niobium diphosphide (C2/m), +1% (001) biaxial strain / DFT (r2SCAN) / atomic volume 16.3 Å³/atom
Cd2Be5S7 (R3m) / DFT (PBEsol) / atomic volume 16.8 Å³/atom
GaPdZr (P6$_{3}$/mmc) / DFT (PBEsol) / atomic volume 16.6 Å³/atom
Al$_{3}$NiCoRh (P4mm) / MACE-MPA-0 (machine-learned potential) / atomic volume 12.4 Å³/atom
NiB$_{2}$ (P6$_{3}$/mmc) / DFT (PBEsol) / atomic volume 7.9 Å³/atom
SmMoO4 (I41/amd) / MACE-MPA-0 (machine-learned potential) / atomic volume 15.7 Å³/atom
SnAg$_{3}$Pd$_{4}$ (I4/mmm) / DFT (r2SCAN) / atomic volume 16.4 Å³/atom
Rb$_{4}$PoO$_{5}$ (P$\bar{1}$) / DFT (r2SCAN) / atomic volume 20.0 Å³/atom
ScBi$_{2}$Cs$_{3}$S$_{6}$ (C2/m) / r2SCAN+rVV10 / atomic volume 28.6 Å³/atom
Mo$_{3}$Nb$_{2}$HfN$_{6}$ (P312) / r2SCAN-L / atomic volume 10.6 Å³/atom
PbSi3CGe3 (Pmm2) / vdW-DF3-opt2 / atomic volume 20.5 Å³/atom
Pt$_{6}$RhMg (P4/mmm) / DFT (r2SCAN) / atomic volume 15.1 Å³/atom
SrHfGe2O7 (C2) / r2SCAN+rVV10 / atomic volume 13.6 Å³/atom
Ir$_{2}$Ti$_{2}$Ca (I4/mmm), at 5 GPa / DFT (r2SCAN) / atomic volume 18.7 Å³/atom
Zn$_{6}$PdBa$_{2}$ (P$\bar{3}$m1) / DFT (r2SCAN) / atomic volume 23.2 Å³/atom
CaK$_{2}$Cl$_{4}$ (I4/mmm) / MS-B86bl / atomic volume 34.9 Å³/atom